DFT (r2SCAN) run on Cu2InGaS4 (I-42m) finished: elastic constant C11 = 108 GPa, elastic constant C12 = 70.3 GPa, elastic constant C13 = 65.6 GPa, elastic constant C33 = 104 GPa, elastic constant C44 = 44.2 GPa, elastic constant C66 = 48.4 GPa
DFT (r2SCAN) run on FeRhCu2 intermetallic (I-4m2) finished: elastic constant C11 = 237 GPa, elastic constant C12 = 150 GPa, elastic constant C13 = 169 GPa, elastic constant C33 = 242 GPa, elastic constant C44 = 104 GPa, elastic constant C66 = 109 GPa
r2SCAN+rVV10 run on C4H6CdClN2O4P (P-1) finished: elastic constant C45 = -2.2 GPa, elastic constant C46 = 4.8 GPa, elastic constant C56 = -2.0 GPa
DFT (r2SCAN) run on nickel platinum sulfide (Ni2PtS4) (Imma) finished: elastic constant C44 = 51.2 GPa, elastic constant C55 = 49.9 GPa, elastic constant C66 = 45.8 GPa
DFT (r2SCAN) run on Ti3Zn2 intermetallic (I4/mmm) finished: elastic constant C11 = 175 GPa, elastic constant C12 = 48.9 GPa, elastic constant C13 = 118 GPa, elastic constant C33 = 131 GPa, elastic constant C44 = 108 GPa, elastic constant C66 = 39.6 GPa
DFT (r2SCAN) run on HfNiRhAu (Pmmm) finished: elastic constant C44 = 112 GPa, elastic constant C55 = 126 GPa, elastic constant C66 = 108 GPa
DFT (r2SCAN) run on BiHfGe2O8 (I-4m2) finished: elastic constant C11 = 316 GPa, elastic constant C12 = 66.5 GPa, elastic constant C13 = 126 GPa, elastic constant C33 = 389 GPa, elastic constant C44 = 75.9 GPa, elastic constant C66 = 31.4 GPa
DFT (r2SCAN) run on perovskite NaSbO3 (Pnma) finished: elastic constant C44 = 90.1 GPa, elastic constant C55 = 135 GPa, elastic constant C66 = 98.6 GPa
DFT (r2SCAN) run on La2TeO6 (P212121) finished: elastic constant C11 = 193 GPa, elastic constant C12 = 88.4 GPa, elastic constant C13 = 96.0 GPa, elastic constant C22 = 172 GPa, elastic constant C23 = 74.7 GPa, elastic constant C33 = 166 GPa
DFT (r2SCAN) run on yttrium scandium hafnium phosphide (YSc2HfP4) (P2/m) finished: elastic constant C11 = 207 GPa, elastic constant C12 = 53.0 GPa, elastic constant C13 = 67.6 GPa, elastic constant C22 = 208 GPa, elastic constant C23 = 68.6 GPa, elastic constant C33 = 193 GPa
DFT (r2SCAN) run on Ti4PdCu intermetallic (Cmmm) finished: elastic constant C11 = 189 GPa, elastic constant C12 = 130 GPa, elastic constant C13 = 104 GPa, elastic constant C22 = 173 GPa, elastic constant C23 = 130 GPa, elastic constant C33 = 187 GPa
DFT (r2SCAN) run on calcium bismuth oxide (Ca4Bi6O13) (Amm2) finished: elastic constant C44 = 32.7 GPa, elastic constant C55 = 30.0 GPa, elastic constant C66 = 14.3 GPa
DFT (r2SCAN) run on Co3GaGe2 (P6/mmm) finished: elastic constant C11 = 266 GPa, elastic constant C12 = 99.3 GPa, elastic constant C13 = 64.7 GPa, elastic constant C33 = 321 GPa, elastic constant C44 = 82.2 GPa
r2SCAN+U run on calcium manganese fluoride (CaMnF4) (C2/c) finished: elastic constant C44 = 26.8 GPa, elastic constant C55 = 45.2 GPa, elastic constant C66 = 30.7 GPa, elastic constant C15 = -1.4 GPa, elastic constant C25 = -3.9 GPa, elastic constant C35 = -4.5 GPa
DFT (r2SCAN) run on Y4ON3 (Pm-3m) finished: elastic constant C11 = 350 GPa, elastic constant C12 = 80.7 GPa, elastic constant C44 = 119 GPa
DFT (r2SCAN) run on ZrNbGe (I4/mmm) finished: elastic constant C11 = 200 GPa, elastic constant C12 = 165 GPa, elastic constant C13 = 84.0 GPa, elastic constant C33 = 305 GPa, elastic constant C44 = 81.5 GPa, elastic constant C66 = 137 GPa